Computed values

PtTi (Pnma) by DFT-HSE06 (remark: doubtful: it includes the strain energy of another functional's geometry) -> E_f -1.05 eV per atom
tetragonal Ti2Ge(112) surface (I4/mcm, #140) by DFT-r2SCAN -> workfunction 3.79 eV
orthorhombic Sr3BCNCl2 (Pnma, #62) by DFT-r2SCAN -> CBM effective mass 0.63 m₀
orthorhombic LuBiO3 (Pnma, #62), vacancy on the Bi sublattice (V_Bi) by r2SCAN with HSE06 band edges (remark: further charges may be stable; From another starting structure this defect rearranged the whole cell, so a lower form exists, its energies are upper limits, and its levels may be wrong) -> ε(3−/2−) − Ev 0.85 eV, Ec − ε(3−/2−) 3.11 eV
Tl2MnHf2Se6 (C2/m) by r2SCAN+rVV10 -> isochoric specific heat capacity (298 K) 0.205 J/g·K
tetragonal Pd5AuIn4 (P4/mmm, #123) by DFT-r2SCAN -> N(EF) 0.32 per eV per atom
elemental silicon, complex formed by P on a lattice site and Bi on a lattice site (P_Si–Bi_Si) by DFT-HSE06 -> association energy (isolated defects minus complex) for Bi_Si^1+ + P_Si^1+ ⇌ (Bi_Si–P_Si)^2+ -0.48 eV, association energy (isolated defects minus complex) for Bi_Si^0 + P_Si^1+ ⇌ (Bi_Si–P_Si)^1+ 0.04 eV, association energy (isolated defects minus complex) for Bi_Si^0 + P_Si^1+ + e⁻ ⇌ (Bi_Si–P_Si)^0 0.55 eV
KLuS2 (R-3m) by r2SCAN shifted to the HSE06 gap -> photon energy at which the direct absorption coefficient reaches 1 μm⁻¹ 4.26 eV, calculated blueshift of the absorption onset from the bandgap 0.94 eV, photon energy at which the direct absorption coefficient reaches 10 μm⁻¹ 4.29 eV, α_direct at λ = 589 nm 0.00 per μm, ideal solar conversion efficiency of a 0.5 micron thick PV cell without phonon-assisted absorption 0.0 %
monoclinic silver monoxide (P21/c, #14) by HSE06+SOC -> undoped Seebeck coefficient along the best-conducting direction at 600 K -591 μV K⁻¹, undoped Seebeck coefficient along the best-conducting direction at 900 K -384 μV K⁻¹, Seebeck coefficient S of the undoped material at 600 K along the axis of second-highest conductivity -4 μV K⁻¹, Seebeck coefficient S of the undoped material at 900 K along the axis of second-highest conductivity -7 μV K⁻¹, intrinsic thermopower along the third most conductive direction at 600 K 320 μV K⁻¹, intrinsic thermopower along the third most conductive direction at 900 K 191 μV K⁻¹
monoclinic Ti10B5CSi4 (Pm, #6), -0.5% uniaxial strain along [100] by DFT-HSE06 -> calculated electronic band gap 0.00 eV
LaZn2NbN4 (I-42m) by DFT-r2SCAN -> crystal density 6.39 g/cm3, energy relative to competing phases -9 meV per atom, E_coh 4.95 eV per atom
monoclinic YFe3Al9 (C2/m, #12) by DFT-r2SCAN -> ρλ along the worst axis 28.9 ×10⁻¹⁶ Ω m², transport spin polarisation 40 %
orthorhombic Tb2Ni3Si5 (Ibam, #72) by phonons alone in PBEsol, at 300 K -> electron mean free path λ (300 K) 11.9 nm
hexagonal CaY2Al6 (P6/mmm, #191) by DFT-r2SCAN -> shortest Al–Al distance 2.60 Å, minimum Y–Al interatomic distance 3.18 Å, minimum Ca–Al interatomic distance 3.19 Å
monoclinic strontium gallate(10-1) surface (P21/c, #14), top layer a half layer of Sr, then 2 O, from the bulk band edges by DFT-HSE06 -> E_vac − E_VBM 6.08 eV
tetragonal Cs2KNiF6 (I4/mmm, #139) by r2SCAN+U and HSE06 -> wavenumber of the highest-lying longitudinal polar phonon 642 1/cm